{"compound": "h-BN", "space_group": "P63/mmc", "system": "W on B's site", "method": "hybrid DFT (HSE06)", "transition level above valence band (+2/+1) [eV]": 0.92, "transition level below conduction band (+2/+1) [eV]": 4.60, "transition level above valence band (+1/0) [eV]": 3.02, "transition level below conduction band (+1/0) [eV]": 2.50, "transition level above valence band (0/-1) [eV]": 3.76, "transition level below conduction band (0/-1) [eV]": 1.76}
{"compound": "rhombohedral ZnAlSbTe", "space_group": "R3m", "system": "Li_Zn", "method": "hybrid DFT (HSE06)", "transition level above valence band (0/-1) [eV]": 0.05, "transition level below conduction band (0/-1) [eV]": 2.00}
{"compound": "monoclinic HfO2", "space_group": "P21/c", "system": "Ba on Hf's site next to Ca on Hf's site", "method": "DFT (r2SCAN)", "remark": "the host may rearrange around Ba_Hf–Ca_Hf(0); the host may rearrange around Ba_Hf–Ca_Hf(-2)", "transition level above valence band (0/-2) [eV]": 0.74}
{"compound": "monoclinic BiScS3", "space_group": "P21/m", "system": "N_S, Wyckoff position 2e at (0.52, 0.25, 0.36)", "method": "r2SCAN+rVV10 with HSE06 band edges", "transition level above valence band (+1/-1) [eV]": 0.25, "transition level below conduction band (+1/-1) [eV]": 1.57}
{"compound": "tetragonal hafnium silicate", "space_group": "I41/amd", "system": "Al_Hf", "method": "hybrid DFT (HSE06)", "transition level above valence band (+1/-1) [eV]": 0.98, "transition level below conduction band (+1/-1) [eV]": 6.26}
{"compound": "rock-salt strontium selenide", "space_group": "Fm-3m", "system": "Se_i", "method": "hybrid DFT (HSE06)", "transition level above valence band (+2/+1) [eV]": 0.24, "transition level below conduction band (+2/+1) [eV]": 2.82, "transition level above valence band (+1/0) [eV]": 0.28, "transition level below conduction band (+1/0) [eV]": 2.79, "transition level above valence band (0/-2) [eV]": 3.02, "transition level below conduction band (0/-2) [eV]": 0.04}
{"compound": "hexagonal Te2Se", "space_group": "P63mc", "system": "P_Se", "method": "r2SCAN+rVV10 with HSE06 band edges", "transition level above valence band (+1/-1) [eV]": 0.18, "transition level below conduction band (+1/-1) [eV]": 0.62}
{"compound": "Rb2AgNbS4", "space_group": "Fddd", "system": "Ag on Nb's site", "method": "r2SCAN+rVV10 with HSE06 band edges", "transition level above valence band (-1/-2) [eV]": 2.66, "transition level below conduction band (-1/-2) [eV]": 0.47}